DFT results

r2SCAN+rVV10 predicts that C11H10N4 in P-1 has an average Bader volume per C atom of 9.9 Å³, an average Bader volume per H atom of 6.2 Å³ and an average Bader volume per N atom of 13.1 Å³.

DFT-r2SCAN predicts that NiCu5 in C2/m, #12 has an average Bader volume per Ni atom of 11.5 Å³ and an average Bader volume per Cu atom of 11.2 Å³.

DFT-r2SCAN gives Mg17AuAl11 in Cm, #8 an average Bader volume per Mg atom of 8.1 Å³, an average Bader volume per Au atom of 44.0 Å³ and an average Bader volume per Al atom of 35.0 Å³.

DFT-r2SCAN gives AgBiSCl2 in Cmcm, #63 an average Bader volume per Ag atom of 21.2 Å³, an average Bader volume per Bi atom of 21.7 Å³, an average Bader volume per S atom of 25.7 Å³ and an average Bader volume per Cl atom of 26.5 Å³.

DFT-r2SCAN gives matlockite-type TbOCl an average Bader volume per Tb atom of 14.4 Å³, an average Bader volume per O atom of 11.9 Å³ and an average Bader volume per Cl atom of 24.6 Å³.

r2SCAN+rVV10 gives C6H3Cl2OTl in P21/c, #14 an average Bader volume per Tl atom of 29.9 Å³, an average Bader volume per H atom of 7.1 Å³, an average Bader volume per C atom of 10.0 Å³, an average Bader volume per O atom of 13.7 Å³ and an average Bader volume per Cl atom of 28.8 Å³.

r2SCAN+rVV10 gives CrPSe3 in Pnma, #62 an average Bader volume per Cr atom of 10.5 Å³, an average Bader volume per P atom of 20.1 Å³ and an average Bader volume per Se atom of 27.0 Å³.

r2SCAN+rVV10 gives C8H18N2O4 in C2/m an average Bader volume per C atom of 7.9 Å³, an average Bader volume per H atom of 5.4 Å³, an average Bader volume per O atom of 17.2 Å³ and an average Bader volume per N atom of 10.8 Å³.

DFT-r2SCAN gives FrBeF3 in Pnma, #62 an average Bader volume per Fr atom of 40.9 Å³, an average Bader volume per Be atom of 1.3 Å³ and an average Bader volume per F atom of 16.9 Å³.

DFT-r2SCAN gives Ni2TaSn in P63/mmc, #194 an average Bader volume per Ni atom of 13.2 Å³, an average Bader volume per Ta atom of 14.8 Å³ and an average Bader volume per Sn atom of 17.8 Å³.

DFT-r2SCAN predicts that ScTiFe2 in P4/mmm, #123 has an average Bader volume per Sc atom of 11.5 Å³, an average Bader volume per Ti atom of 10.7 Å³ and an average Bader volume per Fe atom of 19.7 Å³.

r2SCAN+U gives CaFeSn(PO4)3 in R3c an average Bader volume per Ca atom of 13.3 Å³, an average Bader volume per Fe atom of 7.5 Å³, an average Bader volume per Sn atom of 9.5 Å³, an average Bader volume per P atom of 2.8 Å³ and an average Bader volume per O atom of 16.2 Å³.

DFT-r2SCAN predicts that La5InS8 in I-4 has an average Bader volume per La atom of 20.7 Å³, an average Bader volume per In atom of 24.1 Å³ and an average Bader volume per S atom of 27.0 Å³.

r2SCAN+U predicts that CuHgMn2O6 in C2/m has an average Bader volume per Cu atom of 11.8 Å³, an average Bader volume per Hg atom of 20.5 Å³, an average Bader volume per Mn atom of 6.7 Å³ and an average Bader volume per O atom of 13.1 Å³.

DFT-r2SCAN predicts that HfRhSi2 in Pnma has an average Bader volume per Hf atom of 13.3 Å³, an average Bader volume per Rh atom of 17.9 Å³ and an average Bader volume per Si atom of 14.4 Å³.

DFT-r2SCAN predicts that Zr4ZnAl in I422, #97 has an average Bader volume per Zr atom of 19.9 Å³, an average Bader volume per Zn atom of 22.3 Å³ and an average Bader volume per Al atom of 19.7 Å³.